Calculated properties

Task: estimate the DFT-r2SCAN result for SrCa6Ir (space group C2/c).
Answer: energy above hull 21 meV/atom, cohesive energy 2.84 eV/atom, density 2.66 g/cm³ and formation energy with spin-orbit coupling -0.143 eV/atom

Q: What does r2SCAN+U give for Li2CrV(P2O7)2 (space group P1)?
A: The energy above hull is 0.0 meV/atom and the density is 3.02 g/cm³.

Task: estimate the DFT-r2SCAN result for CaCu2O4 (space group I41/amd).
Answer: energy above hull 138 meV/atom, cohesive energy 4.40 eV/atom and density 4.20 g/cm³

Task: estimate the DFT-r2SCAN result for K3NaRu2O8 (space group C2/c).
Answer: energy above hull 21 meV/atom, cohesive energy 4.26 eV/atom and density 3.38 g/cm³

Task: estimate the r2SCAN+U result for CrNb2O6 (space group C2/m).
Answer: energy above hull 60 meV/atom and density 4.94 g/cm³

Task: estimate the DFT-r2SCAN result for LiIrTl2H6 (space group P-3m1).
Answer: energy above hull 8 meV/atom, cohesive energy 2.86 eV/atom, density 7.61 g/cm³ and formation energy with spin-orbit coupling -0.144 eV/atom

Task: estimate the DFT-r2SCAN result for K3IrO3 (space group P6_3/mmc).
Answer: energy above hull 101 meV/atom, cohesive energy 3.84 eV/atom, density 3.95 g/cm³ and formation energy with spin-orbit coupling -1.247 eV/atom

Task: estimate the r2SCAN+rVV10 result for Cs2BeCl4 (space group Pnma).
Answer: energy above hull 0.0 meV/atom, cohesive energy 3.71 eV/atom and density 3.31 g/cm³

Task: estimate the DFT-r2SCAN result for HoAcO3 (space group Pnma) (remark: 4f levels left out).
Answer: energy above hull 0.0 meV/atom and density 9.25 g/cm³

Task: estimate the DFT-r2SCAN result for AlRhSe3 (space group Pnma).
Answer: energy above hull 2 meV/atom, cohesive energy 4.08 eV/atom and density 5.16 g/cm³

Q: What does DFT-r2SCAN give for Gd3AgO6 (space group P-1)?
A: The energy above hull is 0.0 meV/atom, the cohesive energy is 6.05 eV/atom and the density is 7.99 g/cm³.

Task: estimate the r2SCAN+rVV10 result for Ag2TeI4 (space group I4/m).
Answer: energy above hull 22 meV/atom, cohesive energy 2.27 eV/atom, density 5.77 g/cm³ and formation energy with spin-orbit coupling -0.170 eV/atom